KGeNbO5 (space group C2/c, #15)
functional: r²SCAN shifted to the HSE06 gap
zero-frequency electronic refractive index: 1.96
high-frequency dielectric constant: 3.84
refractive index at a wavelength of 589 nm: 2.01
zero-frequency electronic birefringence Δn(0): 0.129
optical birefringence at 589 nm: 0.150
Abbe coefficient: 25

WMg2SrN4 (space group Pmn2_1, #31)
functional: r²SCAN shifted to the HSE06 gap
zero-frequency electronic refractive index: 2.22
high-frequency dielectric constant: 4.93
refractive index at a wavelength of 589 nm: 2.30
zero-frequency electronic birefringence Δn(0): 0.011
optical birefringence at 589 nm: 0.011
Abbe coefficient: 21

ScPoBr (space group Pmmn, #59)
functional: r²SCAN shifted to the HSE06 gap + SOC
zero-frequency electronic refractive index: 2.99
high-frequency dielectric constant: 8.96
refractive index at a wavelength of 589 nm: 3.45
zero-frequency electronic birefringence Δn(0): 0.806
optical birefringence at 589 nm: 1.376
direct absorption edge (α = 1 μm⁻¹): 1.03 eV

C8H24N4O20P4 (space group P-1, #2)
functional: r²SCAN+rVV10 shifted to the HSE06 gap
zero-frequency electronic refractive index: 1.55
high-frequency dielectric constant: 2.41
refractive index at a wavelength of 589 nm: 1.56
zero-frequency electronic birefringence Δn(0): 0.034
optical birefringence at 589 nm: 0.035
Abbe coefficient: 76